| compound | space group | system | theory | remark | result |
|---|---|---|---|---|---|
| largely disordered Zr3Cd on amorphous ZrO2 with 7 O/nm² between them | - | - | DFT (r2SCAN) | a learned potential made the glass | work function of the separated electrode 4.004 eV |
| MgSe | P6$_{3}$/m | temp. 300 K | r²SCAN+rVV10 | - | median phonon mean free path for heat conduction 43 nm; v$_{median}$ of heat-carrying phonons 1.8 km s⁻¹; median phonon scattering time for heat-carrying modes 23 ps |
| CsSrYCl$_{6}$ | P312 | - | r²SCAN + SOC | - | E$_{g}$ (r2SCAN+SOC) 5.94 eV |
| HfTi$_{36}$Si$_{17}$N$_{18}$ | P-6m2 | - | DFT (PBEsol) | - | mass density 5.00 g cm⁻³; energy above the lowest-energy combination of other phases 49 meV atom⁻¹; N(E$_{F}$) 0.38 per eV per atom |
| ordered RbI$_{0.8}$Cl$_{0.2}$ | Immm | - | r²SCAN+rVV10 | - | hull distance 15 meV atom⁻¹; cohesive energy per atom 2.94 eV atom⁻¹; mass density 3.51 g cm⁻³; formation enthalpy with spin-orbit coupling -1.798 eV atom⁻¹ |
| alpha-TeO2 | P41212 | electrons | HSE06 + SOC | - | Seebeck coefficient at 600 K and a carrier concentration of 1e+18 cm⁻³ -732 uV/K; Seebeck coefficient at 600 K and a carrier concentration of 1e+19 cm⁻³ -533 uV/K; Seebeck coefficient at 600 K and a carrier concentration of 1e+20 cm⁻³ -336 uV/K; Seebeck coefficient at 600 K and a carrier concentration of 1e+21 cm⁻³ -148 uV/K |
| Be$_{2}$CuGaS$_{4}$ | I-42m | - | r²SCAN+D4 | - | CBM effective mass 0.51 m_e |
| CaMg$_{6}$Y$_{2}$ | P-31m | neutral $\mathrm{Mg_{i}}$ center, 54-atom cell, chemical potentials of the pure elements | DFT (LDA) | doubtful: it includes the strain energy of another functional's geometry | formation enthalpy 0.16 eV |